DFT results

SrCaSn in Pnma | r2SCAN | Sr-projected mean phonon frequency: 88 cm⁻¹ | Ca-projected mean phonon frequency: 159 cm⁻¹ | Sn-projected mean phonon frequency: 91 cm⁻¹